First-principles data

According to GGA-PBEsol, Cd2Sn2HgTe5 in P-1 (P-1 order with 44% unlike pairs) has a density of 7.603 g/cc, a mean NN distance of 3.010 angstrom, a cell length a of 7.477 angstrom, a cell parameter along the b axis of 7.487 angstrom and a length of lattice vector c of 11.39 angstrom.
At the GGA-PBEsol level, MgCrN<sub>2</sub> in R-3m shows a density of 4.90 g/cc, a decomposition energy ΔE<sub>d</sub> (compound minus competing phases) of 120 meV atom⁻¹ and a DOS at the Fermi level of 0.44 per eV per atom.
At the r²SCAN level, Ca<sub>2</sub>LaVN<sub>4</sub> in Pmn2<sub>1</sub> shows a density of 4.08 g/cc.
According to r²SCAN, Ba<sub>2</sub>Bi<sub>2</sub>OSe<sub>4</sub> in C2/m has a density of 6.08 g/cc, a decomposition energy ΔE<sub>d</sub> (compound minus competing phases) of 36 meV atom⁻¹ and a cohesive energy of 3.88 eV/atom.
According to r²SCAN, TiMo in Imma has a density of 7.476 g/cc, a mean NN distance of 2.667 angstrom, a cell length a of 3.169 angstrom, a cell parameter along the b axis of 4.468 angstrom, a length of lattice vector c of 9.026 angstrom and a mean Ti-site bond distance (CN = 14) of 2.936 angstrom.
According to r²SCAN, Mg<sub>2</sub>Al<sub>4</sub>Ge<sub>5</sub>O<sub>18</sub> in Cccm has a density of 3.13 g/cc, a decomposition energy ΔE<sub>d</sub> (compound minus competing phases) of 52 meV atom⁻¹ and a cohesive energy of 5.52 eV/atom.
At the r²SCAN level, chalcopyrite-type ZnSiP<sub>2</sub> shows a density of 3.420 g/cc, a mean NN distance of 2.280 angstrom, a cell length a of 5.373 angstrom, a length of lattice vector c of 10.46 angstrom and an average distance from Zn to its 4 nearest neighbors of 2.361 angstrom. Experimentally, it has a density of 3.39 g/cm³ (X-ray) and a = 5.4, c = 10.441 Å (chalcopyrite, 298 K).
According to r²SCAN+rVV10, non-crystalline 89SiO<sub>2</sub>-11TiO<sub>2</sub> (mol%) (remark: a learned potential made the glass) has a density of 2.39 g/cc.
At the r²SCAN+rVV10 level, Co<sub>3</sub>TiS<sub>5</sub> in P2<sub>1</sub>/c shows a density of 4.87 g/cc, a decomposition energy ΔE<sub>d</sub> (compound minus competing phases) of 38 meV atom⁻¹, a cohesive energy of 4.74 eV/atom and a DOS at the Fermi level of 0.16 per eV per atom.
At the r²SCAN+rVV10 level, SnNb5S12 in Pmma shows a density of 4.43 g/cc, a cohesive energy of 5.15 eV/atom and a DOS at the Fermi level of 0.155 per eV per atom.
At the r²SCAN level, ReOsB4 in Pmma shows a density of 12.88 g/cc, a decomposition energy ΔE<sub>d</sub> (compound minus competing phases) of -32 meV atom⁻¹, a cohesive energy of 7.06 eV/atom and a DOS at the Fermi level of 0.14 per eV per atom.
At the r²SCAN level, Ce<sub>6</sub>B<sub>2</sub>C<sub>3</sub>Br<sub>3</sub> in P2/m shows a density of 6.14 g/cc.
At the r²SCAN+rVV10 level, ZnGaSi<sub>2</sub>P<sub>4</sub> in P2<sub>1</sub>/m shows a density of 3.35 g/cc, a decomposition energy ΔE<sub>d</sub> (compound minus competing phases) of 78 meV atom⁻¹, a cohesive energy of 3.86 eV/atom and a DOS at the Fermi level of 0.05 per eV per atom.
According to r²SCANh, Zn<sub>8</sub>Ta<sub>7</sub>VO<sub>28</sub> in Cm (no spin) has a density of 6.52 g/cc.
At the r²SCAN+rVV10 level, Cu<sub>2</sub>MnTe<sub>3</sub> in P2<sub>1</sub>/m shows a density of 6.67 g/cc, a decomposition energy ΔE<sub>d</sub> (compound minus competing phases) of 15 meV atom⁻¹, a cohesive energy of 3.44 eV/atom and a DOS at the Fermi level of 0.37 per eV per atom.
At the r²SCAN+rVV10 level, amorphous Hf57Zr19Sc16Ti8 oxide (remark: a learned potential made the glass) shows a density of 7.521 g/cc, a tensile modulus of 144.272 GPa, a mean number of nearest neighbours around a cation of 6.377, a mean bond length of 2.104 angstrom and a formation energy of -3.692 eV/atom.
According to r²SCAN, Cr2GeS4 in Fd-3m has a density of 3.73 g/cc.
According to r²SCAN+rVV10, TiOF in P2<sub>1</sub>/c has a density of 4.03 g/cc, a decomposition energy ΔE<sub>d</sub> (compound minus competing phases) of 23 meV atom⁻¹, a cohesive energy of 6.29 eV/atom and a DOS at the Fermi level of 0.33 per eV per atom. As measured, TiOF (rutile, P42/mnm) has a density of 4.22 g/cm³ (X-ray density, X-ray cell).
According to r²SCAN+rVV10, non-crystalline Sb<sub>32</sub>As<sub>27</sub>Te<sub>27</sub>S<sub>14</sub> (remark: a learned potential made the glass) has a density of 5.339 g/cc, a tensile modulus of 24.1 GPa, an average atomic coordination of 2.70, a mean bond length of 2.684 angstrom and a formation energy of 0.00804 eV/atom.
At the r²SCAN+rVV10 level, PmMgIn2 in Fm-3m shows a density of 6.58 g/cc, a decomposition energy ΔE<sub>d</sub> (compound minus competing phases) of 142 meV atom⁻¹ and a DOS at the Fermi level of 0.45 per eV per atom.
According to r²SCAN+rVV10, RuNbO<sub>5</sub> in C2 has a density of 5.80 g/cc, a decomposition energy ΔE<sub>d</sub> (compound minus competing phases) of 47 meV atom⁻¹ and a cohesive energy of 5.92 eV/atom.
According to r²SCAN+rVV10, non-crystalline 81.9SnO<sub>2</sub>-14.5SiO<sub>2</sub>-3.6Ga<sub>2</sub>O<sub>3</sub> (mol%) (remark: a learned potential made the glass) has a density of 5.832 g/cc, a tensile modulus of 108.037 GPa, a mean number of nearest neighbours around a cation of 5.451, a mean bond length of 2.009 angstrom and a formation energy of -1.886 eV/atom.
According to r²SCAN, Sr<sub>10</sub>Mg<sub>5</sub>W<sub>3</sub>Mo<sub>2</sub>O<sub>30</sub> in I4/m has a density of 5.98 g/cc.
According to r²SCAN, MgTiPt2 in Fm-3m has a density of 12.28 g/cc, a decomposition energy ΔE<sub>d</sub> (compound minus competing phases) of 49 meV atom⁻¹, a cohesive energy of 5.36 eV/atom and a DOS at the Fermi level of 0.63 per eV per atom.
At the r²SCAN level, LaNiZn in Pnma shows a density of 7.48 g/cc, a decomposition energy ΔE<sub>d</sub> (compound minus competing phases) of 5 meV atom⁻¹, a cohesive energy of 3.71 eV/atom and a DOS at the Fermi level of 0.69 per eV per atom.
According to r²SCAN+rVV10, SnV<sub>4</sub>O<sub>12</sub> in P-1 has a density of 4.28 g/cc, a decomposition energy ΔE<sub>d</sub> (compound minus competing phases) of 33 meV atom⁻¹ and a cohesive energy of 5.75 eV/atom.
According to r²SCAN, Hf<sub>3</sub>WN<sub>6</sub> in R3 has a density of 10.87 g/cc, a decomposition energy ΔE<sub>d</sub> (compound minus competing phases) of 9 meV atom⁻¹ and a cohesive energy of 7.05 eV/atom.
According to r²SCAN+rVV10, GeSe<sub>2</sub> in Ibam (remark: elastically unstable) has a density of 4.40 g/cc. In the lab, GeSe2 (orthorhombic) shows a density of 4.345 g/cm³.
According to r²SCAN+rVV10, RbSrNbS<sub>4</sub> in P2<sub>1</sub>/m (remark: elastically unstable) has a density of 3.20 g/cc.
At the r²SCAN level, K<sub>2</sub>UO<sub>4</sub> in I4/mmm shows a density of 5.08 g/cc, a decomposition energy ΔE<sub>d</sub> (compound minus competing phases) of -65 meV atom⁻¹ and a cohesive energy of 5.50 eV/atom.
At the r²SCAN level, Rb<sub>2</sub>AuI<sub>4</sub> in Cmmm shows a density of 4.53 g/cc, a decomposition energy ΔE<sub>d</sub> (compound minus competing phases) of 53 meV atom⁻¹ and a cohesive energy of 2.43 eV/atom.
At the r²SCAN+U level, Ti<sub>2</sub>SnRu<sub>3</sub>O<sub>12</sub> in I4<sub>1</sub>md shows a density of 6.05 g/cc and a decomposition energy ΔE<sub>d</sub> (compound minus competing phases) of 45 meV atom⁻¹.